First-principles data

Sc3HfFe8 (R3m, No. 160) was studied in r²SCAN, where its N(EF) equals 0.28 per eV per atom.

HfCu2Au2 (R-3m, No. 166) was studied in r²SCAN, where its N(EF) equals 0.45 per eV per atom.

Sr2MgPd4In3 (P-4m2, No. 115) was studied in r²SCAN, where its N(EF) equals 0.47 per eV per atom.

CrAm2O4 (I4/mmm, No. 139) was studied in r2SCAN+U, where its N(EF) equals 0.14 per eV per atom.